Calculated properties

formula	space group	functional	result
CuCdZn2O4	No. 6	MACE-MPA-0 (machine-learned potential)	cell volume 113.5 Å³; number of atoms in the cell 8
ScGaAl	No. 62	PET-MAD-S 1.6 (machine-learned potential)	unit-cell volume (12 atoms) 214.7 Å³
3R-WS2	R3m	PET-OMat-S+D3(BJ) (machine-learned potential)	conventional cell volume (hexagonal axes, Z = 3) 158.5 Å³
CePbGa2O6	No. 155	SevenNet-0 (machine-learned potential)	unit cell volume (hexagonal axes) 363.5 Å³; number of formula units Z 3
PbSrHf2O6	No. 99	DFT-PBE	unit cell volume (Z = 1) 145.1 Å³
FeNi2B	No. 62	DFT (r2SCAN)	unit cell volume 152.5 Å³; number of atoms in the cell 16
Cu2CdSiSe3Te	No. 8	DFT (r2SCAN)	unit cell volume 380.1 Å³; number of atoms in the cell 16; volume per atom 23.76 Å³
NaFe2I8	No. 12	r²SCAN+U+rVV10	cell volume V (Z = 2) 865.7 Å³; volume per atom 39.35 Å³